formula, space group, functional, remark, result
calcium bismuth iodide Ca₂BiI, "R-3m, rhombohedral", PET-OMAD-S (machine-learned potential), -, lowest ω_opt(Γ) (< 0 if imaginary) 44.84 1/cm; mean coefficient of linear thermal expansion at T = 300 K 25.14 ×10⁻⁶ K⁻¹; linear thermal expansivity normal to the c-axis at 300 K 27.42 ×10⁻⁶ K⁻¹; CTE ∥ c at 300 K 20.57 ×10⁻⁶ K⁻¹; macroscopic Grüneisen parameter at 300 K 1.593; heat capacity Cp at 300 K 100.80 J/(mol K)
strontium platinum oxide Sr₄PtO₆, "R-3c, rhombohedral", "r²SCAN, quasi-harmonic to first order, at constant pressure, with the electrons' part, if any", -, Cp(300 K) from r2SCAN 234 J/(mol K)
thoreaulite (SnTa₂O₆), -, r2SCAN, -, molar heat capacity at constant volume at 50 K 32.4 J/(mol K); molar heat capacity at constant volume at 100 K 78.3 J/(mol K); molar heat capacity at constant volume at 200 K 141.3 J/(mol K); molar heat capacity at constant volume at 298 K 173.7 J/(mol K); molar heat capacity at constant volume at 600 K 207.9 J/(mol K); molar heat capacity at constant volume at 1000 K 217.8 J/(mol K)
Ba-Pt-Au compound BaPt₂Au, "R-3m, rhombohedral", r2SCAN, -, E above hull 71 meV per atom; cohesive energy of the solid 4.84 eV per atom; electronic DOS g(EF) 0.52 per eV per atom; Sommerfeld parameter γ from the bare DOS at EF 4.92 mJ/(mol K²); mass per unit volume 11.82 g cm⁻³; formation energy per atom including spin-orbit coupling -0.619 eV per atom
Ti-Nb-Mo compound Ti₂Nb₄Mo₃, "P-3m1, trigonal", r2SCAN, -, E above hull 54 meV per atom; cohesive energy of the solid 5.82 eV per atom; electronic DOS g(EF) 1.21 per eV per atom; Sommerfeld parameter γ from the bare DOS at EF 25.74 mJ/(mol K²); mass per unit volume 8.31 g cm⁻³
Zr6IrPd, I4/mmm, r2SCAN, -, E above hull 43 meV per atom; cohesive energy of the solid 6.10 eV per atom; electronic DOS g(EF) 0.87 per eV per atom; Sommerfeld parameter γ from the bare DOS at EF 16.32 mJ/(mol K²); mass per unit volume 8.56 g cm⁻³; formation energy per atom including spin-orbit coupling -0.425 eV per atom
CaF2-type nickel disilicide (NiSi2), -, PBEsol+DMFT, -, γel 2.109 mJ/(mol K²)
"non-crystalline SiBAlON (32.6 at.% Si, 5.4 at.% B, 3.8 at.% Al, 16.9 at.% O and 41.4 at.% N)", -, r²SCAN+rVV10, a learned potential made the glass, phonon entropy at 300 K 1.29 k_B per atom; energy of zero-point motion 112 meV per atom
cesium barium iron chloride CsBaFe₂Cl₈, "C2/m, monoclinic", r²SCAN+U+rVV10, -, E above hull 114 meV per atom; electronic DOS g(EF) 0.73 per eV per atom; Sommerfeld parameter γ from the bare DOS at EF 20.8 mJ/(mol K²); mass per unit volume 2.94 g cm⁻³
Hf-Mn-Fe compound Hf₅MnFe₄, "P4/mmm, tetragonal", r2SCAN, -, E above hull 77 meV per atom; cohesive energy of the solid 5.48 eV per atom; electronic DOS g(EF) 0.55 per eV per atom; Sommerfeld parameter γ from the bare DOS at EF 12.9 mJ/(mol K²); mass per unit volume 12.31 g cm⁻³; formation energy per atom including spin-orbit coupling -0.119 eV per atom
Cs2CdBr2Cl2, I4/mmm, r²SCAN+rVV10, -, S_vib(50 K) 73.5 J/(mol K); S_vib(100 K) 161.0 J/(mol K); S_vib(200 K) 270.2 J/(mol K); S_vib(298 K) 338.1 J/(mol K); S_vib(600 K) 458.5 J/(mol K); S_vib(1000 K) 547.4 J/(mol K)
YbHgF4, P4/mmm, r2SCAN, -, E above hull 185 meV per atom; cohesive energy of the solid 4.02 eV per atom; electronic DOS g(EF) 0.96 per eV per atom; Sommerfeld parameter γ from the bare DOS at EF 13.56 mJ/(mol K²); mass per unit volume 8.50 g cm⁻³; formation energy per atom including spin-orbit coupling -3.016 eV per atom